* cubic NbV2Mo (F-43m, #216): rSCAN cell volume 239.7 Å³, number of atoms in the cell 16, volume per atom 14.98 Å³